First-principles data

## Au2 Ge1 Mg1 Sr1 (space group Imm2)
DFT (r2SCAN) results
states at the Fermi level: 0.45 per eV per atom

## Ga2 La1 Pd5 (space group Immm)
DFT (r2SCAN) results
mean Bader charge (La): 1.63 e
mean Bader charge (Pd): -0.49 e
mean Bader charge (Ga): 0.42 e

## Pd2CoIn (space group I4/mmm), double counting: fixed, kelvin: 600
PBEsol+DMFT at 600 K with a fixed double counting results
magnetic ions' share of the states at the poorer edge of the gap by DMFT, taken as 0 if there is no gap or a wide band sets it: 0.00 %

## ZB indium monophosphide, structure from r2SCAN with the rVV10 vdW correction
hybrid DFT (HSE06) results
theoretical band gap: 1.41 eV
experimental value: band gap = 1.34 eV (cubic, 293 K)